Computed values

## CaIn4Sn (space group Cmcm)
DFT-r2SCAN results
abs. cross section per particle volume (small sphere in water, 400–700 nm): 8.6 μm²/μm³
abs. cross section per particle volume (small sphere in water, 700–1350 nm): 1.5 μm²/μm³

## Mg2RhIn3 (space group P63/mmc)
DFT-r2SCAN results
abs. cross section per particle volume (small sphere in water, 400–700 nm): 13 μm²/μm³
abs. cross section per particle volume (small sphere in water, 700–1350 nm): 4.8 μm²/μm³

## BaMg2Sn2 (space group P4/nmm)
DFT-r2SCAN results
abs. cross section per particle volume (small sphere in water, 400–700 nm): 11 μm²/μm³
abs. cross section per particle volume (small sphere in water, 700–1350 nm): 8.5 μm²/μm³

## La4InGa2 (space group R-3m)
DFT-r2SCAN results
abs. cross section per particle volume (small sphere in water, 400–700 nm): 16 μm²/μm³
abs. cross section per particle volume (small sphere in water, 700–1350 nm): 5.0 μm²/μm³

## ScMg2Au3 (space group P-3m1)
DFT-r2SCAN results
abs. cross section per particle volume (small sphere in water, 400–700 nm): 25 μm²/μm³
abs. cross section per particle volume (small sphere in water, 700–1350 nm): 2.5 μm²/μm³

## SrIn3 (space group Pmmn)
DFT-r2SCAN results
abs. cross section per particle volume (small sphere in water, 400–700 nm): 12 μm²/μm³
abs. cross section per particle volume (small sphere in water, 700–1350 nm): 3.3 μm²/μm³

## BaSn2As2 (space group R-3m)
r2SCAN+rVV10 results
abs. cross section per particle volume (small sphere in water, 400–700 nm): 7.0 μm²/μm³
abs. cross section per particle volume (small sphere in water, 700–1350 nm): 2.1 μm²/μm³

## Ba2PdAg3 (space group Fmmm)
DFT-r2SCAN results
abs. cross section per particle volume (small sphere in water, 400–700 nm): 26 μm²/μm³
abs. cross section per particle volume (small sphere in water, 700–1350 nm): 7.7 μm²/μm³

## Ti3NiIr2GaAl2 (space group Amm2)
DFT-r2SCAN results
abs. cross section per particle volume (small sphere in water, 400–700 nm): 10 μm²/μm³
abs. cross section per particle volume (small sphere in water, 700–1350 nm): 2.6 μm²/μm³

## SrCaMg2Si2 (space group P-3m1)
DFT-r2SCAN results
abs. cross section per particle volume (small sphere in water, 400–700 nm): 13 μm²/μm³
abs. cross section per particle volume (small sphere in water, 700–1350 nm): 1.4 μm²/μm³

## LaMgAuGe2 (space group I-4m2)
DFT-r2SCAN results
abs. cross section per particle volume (small sphere in water, 400–700 nm): 13 μm²/μm³
abs. cross section per particle volume (small sphere in water, 700–1350 nm): 6.3 μm²/μm³

## VMoNi2 (space group P4/mmm)
DFT-r2SCAN results
abs. cross section per particle volume (small sphere in water, 400–700 nm): 9.8 μm²/μm³
abs. cross section per particle volume (small sphere in water, 700–1350 nm): 3.6 μm²/μm³

## NbRhIrCu (space group F-43m)
DFT-r2SCAN results
abs. cross section per particle volume (small sphere in water, 400–700 nm): 7.9 μm²/μm³
abs. cross section per particle volume (small sphere in water, 700–1350 nm): 3.6 μm²/μm³

## AlB2-type NbB2 (space group P6/mmm)
DFT-r2SCAN results
abs. cross section per particle volume (small sphere in water, 400–700 nm): 21 μm²/μm³
abs. cross section per particle volume (small sphere in water, 700–1350 nm): 2.9 μm²/μm³

## Mg4Pd15Bi (space group P4/mmm)
DFT-r2SCAN results
abs. cross section per particle volume (small sphere in water, 400–700 nm): 16 μm²/μm³
abs. cross section per particle volume (small sphere in water, 700–1350 nm): 5.0 μm²/μm³

## Y3NiAl5 (space group P-62m)
DFT-r2SCAN results
abs. cross section per particle volume (small sphere in water, 400–700 nm): 15 μm²/μm³
abs. cross section per particle volume (small sphere in water, 700–1350 nm): 4.7 μm²/μm³

## YPdAl4 (space group Cmcm)
DFT-r2SCAN results
abs. cross section per particle volume (small sphere in water, 400–700 nm): 12 μm²/μm³
abs. cross section per particle volume (small sphere in water, 700–1350 nm): 4.5 μm²/μm³

## Ti5Sn3 (space group P6_3/mcm)
DFT-r2SCAN results
abs. cross section per particle volume (small sphere in water, 400–700 nm): 17 μm²/μm³
abs. cross section per particle volume (small sphere in water, 700–1350 nm): 4.4 μm²/μm³

## Cu7Cd4As (space group Pnnm)
DFT-r2SCAN results
abs. cross section per particle volume (small sphere in water, 400–700 nm): 15 μm²/μm³
abs. cross section per particle volume (small sphere in water, 700–1350 nm): 3.5 μm²/μm³

## PdCuIn4 (space group P4/mmm)
DFT-r2SCAN results
abs. cross section per particle volume (small sphere in water, 400–700 nm): 11 μm²/μm³
abs. cross section per particle volume (small sphere in water, 700–1350 nm): 3.3 μm²/μm³

## NiAs-type CrSe (space group P63/mmc)
DFT-r2SCAN results
abs. cross section per particle volume (small sphere in water, 400–700 nm): 22 μm²/μm³
abs. cross section per particle volume (small sphere in water, 700–1350 nm): 17 μm²/μm³

## Li2TiIr2ZnGa2 (space group P-4m2)
DFT-r2SCAN results
abs. cross section per particle volume (small sphere in water, 400–700 nm): 11 μm²/μm³
abs. cross section per particle volume (small sphere in water, 700–1350 nm): 7.5 μm²/μm³

## Zr6PdAl (space group I4/mmm)
DFT-r2SCAN results
abs. cross section per particle volume (small sphere in water, 400–700 nm): 17 μm²/μm³
abs. cross section per particle volume (small sphere in water, 700–1350 nm): 4.2 μm²/μm³

## Sc2HfN3 (space group P-3m1)
DFT-r2SCAN results
abs. cross section per particle volume (small sphere in water, 400–700 nm): 20 μm²/μm³
abs. cross section per particle volume (small sphere in water, 700–1350 nm): 23 μm²/μm³